PET-OMat-S (machine-learned potential) predicts that HfZr7N8 in C2/m has a cell volume (32 atoms) of 386.5 Å³.

r²SCAN gives Ga2BiSb2 in Cmc21 a cell volume (40 atoms) of 1254 Å³.

MACE-MPA-0 (machine-learned potential) gives InAl2BP4 in P3m1 a cell volume of 159.2 Å³ and a number of formula units Z of 1.

GGA-PBEsol predicts that CuZnS2 in C2/m has a cell volume of 129.1 Å³ and a number of atoms in the cell of 8.

LDA predicts that TaRu2Al in P4/mmm has a cell volume (4 atoms) of 56.63 Å³.

r²SCAN gives LaCu2InO5 in P1 a cell volume of 973.4 Å³, a number of formula units Z of 8 and a volume per atom of 13.52 Å³.

PET-OMat-S (machine-learned potential) predicts that RhPdBi4 in P4/mmm has a cell volume (6 atoms) of 156.9 Å³.

GGA-PBE gives YBO3 in Pm-3m a cell volume of 42.53 Å³, a number of atoms in the cell of 5 and a volume per atom of 8.507 Å³.